1. zincite (ZnO), Sn–Sn complex (Sn_Zn–Sn_Zn): r2SCAN meta-GGA E_bind (positive means attraction) for Sn_Zn⁺ + Sn_Zn⁺ → (Sn_Zn-Sn_Zn)²⁺ -0.08 eV
2. wurtzite GaN, Cd–vacancy complex (Cd_Ga–V_Ga): HSE06 hybrid DFT (remark: Cd_Ga–v_Ga(0) can rearrange into a lower defect; the host may rearrange around Cd_Ga–v_Ga(0); Cd_Ga–v_Ga can rearrange into a lower defect) E_bind (positive means attraction) for EF at midgap 0.02 eV, E_bind (positive means attraction) for neutral pair from neutral constituents 1.32 eV
3. β-Ga2O3 (C2/m, #12), Cl–Ge complex (Cl_O–Ge_Ga): HSE06 hybrid DFT E_bind (positive means attraction) for Fermi level at the host's own trapped hole's level -0.83 eV, E_bind (positive means attraction) for EF at midgap -0.83 eV, E_bind (positive means attraction) for EF at the CBM -0.13 eV, E_bind (positive means attraction) for neutral pair from neutral constituents -0.13 eV
4. ordered Hf0.5Zr0.5O2 (Pc, #7), Al–Al complex (Al_Hf–Al_Hf), alloy in an ordered configuration: HSE06 hybrid DFT E_bind (positive means attraction) for EF at midgap 0.13 eV, E_bind (positive means attraction) for EF at the CBM 0.13 eV
5. 4H-SiC (P63mc, #186), S–C complex (S_C–C_i): HSE06 hybrid DFT (remark: S_C–C_i(+3) is lower with its parts further apart; the host may rearrange around S_C–C_i(+3)) E_bind (positive means attraction) for EF at the VBM -2.69 eV
6. zinc-blende ZnSe (F-43m, #216), Li–vacancy complex (Li_Zn–V_Zn): HSE06 hybrid DFT (remark: Li_Zn–v_Zn can rearrange into a lower defect; the host may rearrange around v_Zn(+1)) E_bind (positive means attraction) for Li_Zn⁻ + V_Zn⁺ → (Li_Zn-V_Zn)⁰ 0.65 eV
7. diamond cubic Si, B–Cr complex (B_Si–Cr_i): HSE06 hybrid DFT E_bind (positive means attraction) for B_Si⁻ + Cr_i⁺ + h⁺ → (B_Si-Cr_i)⁺ 0.59 eV, E_bind (positive means attraction) for B_Si⁻ + Cr_i⁺ → (B_Si-Cr_i)⁰ 0.51 eV
8. monoclinic HfO2, Sc–Y complex (Sc_Hf–Y_Hf): PBE0 (remark: the host may rearrange around Sc_Hf–Y_Hf(+1); the host may rearrange around Sc_Hf(+1)) E_bind (positive means attraction) for Sc_Hf⁺ + Y_Hf⁰ → (Sc_Hf-Y_Hf)⁺ 1.26 eV